First-principles data

intermetallic Pd₃Co₇ [C2/m, monoclinic] | PBEsol | average DOS within approximately ±0.2 eV of the Fermi level 1.034 states/eV per atom | spin polarisation in the vicinity of the Fermi level -72.68 % | maximum site-projected spin moment 1.819 μ_B
intermetallic YPd₅Al₄ [P4/mmm, tetragonal], +1.5% uniaxial strain along [100], other dimensions held | r2SCAN+SOC (remark: doubtful) | average DOS within approximately ±0.2 eV of the Fermi level 0.374 states/eV per atom
intermetallic Mg₆Pt₂Ag [P-3m1, trigonal], (10-11)-oriented surface, 3.6 Å film | PBEsol (remark: doubtful) | average DOS within approximately ±0.2 eV of the Fermi level 0.342 states/eV per atom
intermetallic Co₃Ni₅ [P4/mmm, tetragonal], on the lattice of Co3Cu5 | HSE12s | average DOS within approximately ±0.2 eV of the Fermi level 0.407 states/eV per atom | spin polarisation in the vicinity of the Fermi level -46.16 % | maximum site-projected spin moment 2.349 μ_B
intermetallic Hf₅Pd₃ [P4/mmm, tetragonal] | HSE06 | average DOS within approximately ±0.2 eV of the Fermi level 0.545 states/eV per atom
Al₃NPSb [P3m1, trigonal], on the lattice of Ga3NPSb | r2SCAN (remark: doubtful) | average DOS within approximately ±0.2 eV of the Fermi level 0.141 states/eV per atom | intraband plasma frequency ω_p (E ∥ c) 1.519 eV
GdPd2P2 [I4/mmm] | r2SCAN | average DOS within approximately ±0.2 eV of the Fermi level 0.255 states/eV per atom | spin polarisation in the vicinity of the Fermi level -2.65 % | maximum site-projected spin moment 6.781 μ_B
ScBN₂ [C2/m, monoclinic], +2% uniaxial strain along [100], other dimensions held | r2SCAN | average DOS within approximately ±0.2 eV of the Fermi level 0.075 states/eV per atom | E_strain 5.054 meV atom⁻¹ | σ_uniaxial (tensile > 0) 8.796 GPa
Ag [Fm-3m], +3% biaxial strain in the (111) plane, other dimensions held | HSEsol | average DOS within approximately ±0.2 eV of the Fermi level 0.242 states/eV per atom | mean magnitude of the group velocity on the Fermi surface 15.98 10⁵ m/s
hafnium titanium nitride (Hf₂Ti₂N₃) [I4/mmm, tetragonal] | optB86b-vdW | average DOS within approximately ±0.2 eV of the Fermi level 0.586 states/eV per atom
Mn8Sn [I4/mmm] | optB86b-vdW | average DOS within approximately ±0.2 eV of the Fermi level 1.191 states/eV per atom
intermetallic CoPt₄Pd [P4/mmm, tetragonal] | v2-sregTM | average DOS within approximately ±0.2 eV of the Fermi level 1.330 states/eV per atom | spin polarisation in the vicinity of the Fermi level -20.66 % | maximum site-projected spin moment 2.086 μ_B